Computed values

Al2In3NP4(010) (No. 8), 7.8 Å thick film; LDA; surface ionisation energy: 5.62 eV
ordered Mg0.5Cd0.5GeP2 (No. 82), CB electrons; HSE06 with spin–orbit coupling; maximum power factor divided by relaxation time at 300 K: 20 ×10¹⁰ W/(m K² s); maximum power factor divided by relaxation time at 600 K: 62 ×10¹⁰ W/(m K² s); maximum power factor divided by relaxation time at 900 K: 100 ×10¹⁰ W/(m K² s)
Co3GaAl3 (R-3m); r2SCAN; atomic volume: 12.8 Å3/atom
InS3Si (No. 12); r2SCAN+rVV10; G: 18.7 GPa; elastic modulus (E): 47.3 GPa; Poisson's ratio: 0.27; ρ: 3.63 g/cm^3; bulk modulus B: 28.8 GPa; A^U: 3.1
Al5GaP5Sb (No. 156), in the GaAl5P5As lattice; r2SCAN; avg. NN distance r_NN: 2.352 Å; mean bond length between the Sb site and its 4 nearest neighbours: 2.534 Å
cesium magnesium phosphate (No. 62); r2SCAN+U, scaled to measurement; photoluminescence (PL) emission energy of divalent manganese from r2SCAN with a Hubbard U correction: 2.02 eV
Pb3Te6Tl2U (No. 12); r2SCAN+rVV10; Tl 6s orbital occupancy per atom: 1.9; occupied Tl 6s band center relative to the valence band maximum: -4.61 eV; Tl 6p orbital occupancy per atom: 1.2; Pb 6s orbital occupancy per atom: 1.9; occupied Pb 6s band center relative to the valence band maximum: -7.64 eV; Pb 6p orbital occupancy per atom: 1.7
K0.5Ag0.5TaO3/Ca0.5Pb0.5TiO3 heterostructure, (001) orientation, at the in-plane lattice constant of SrTiO3; a dielectric-dependent hybrid with spin–orbit coupling (remark: this method failed a lab check: barrier for electrons); electron barrier from K0.5Ag0.5TaO3 into Ca0.5Pb0.5TiO3: -0.124 eV
Ba3MgAg (Cmcm); r2SCAN; heat of formation: -0.07 eV per atom
RhSnTi (No. 189); r2SCAN; Ti spin moment magnitude (with SOC): 0.46 Bohr magnetons; net spin moment with SOC: 0.32 μB per formula unit
KNa2AuS2 (Pnnm); PBEsol; atomic volume: 27.8 Å3/atom
AlLaRu (No. 62); r2SCAN; Al 3p orbital occupancy per atom: 1.9; mean energy of the filled aluminum 3p states measured from the Fermi level: -2.82 eV
Ir3PdSi4 (Pm); r2SCAN; N(E_F) with SOC: 0.20 per eV per atom
strontium disulfide (No. 140), P on the S site (P_S), growth conditions giving the lowest defect formation energy; r2SCAN with HSE06 band edges (remark: further charges may be stable); formation energy in the +1 charge state with the Fermi level at the valence band maximum: 3.61 eV; formation energy in the 0 charge state with the Fermi level at the valence band maximum: 3.46 eV; formation energy in the -1 charge state with the Fermi level at the valence band maximum: 4.22 eV
luzonite-type In3GaAs4 (P-43m), As 3d5/2 core level; HSE06; core-level binding energy referenced to the VBM: 39.82 eV
Al3PdSi2Y3, (10-10)-cut slab, film thickness ~12 Å, plane indexed on the ordered lattice, La replacing the outermost Y atoms; HSE06; workfunction: 2.23 eV